First-principles data

When Ag2 Ga2 S3 Te1 (space group C2) is calculated with HSE06 with spin-orbit coupling, the difference between the direct and fundamental band gaps (HSE06+SOC) is 0.00 eV and the HSE06 band gap reduction due to spin-orbit coupling is 0.05 eV.
We ran HSE06 with spin-orbit coupling on Hg1 P2 (space group P-3m1) and found that its difference between the direct and fundamental band gaps (HSE06+SOC) is 0.44 eV and its HSE06 band gap reduction due to spin-orbit coupling is 0.10 eV.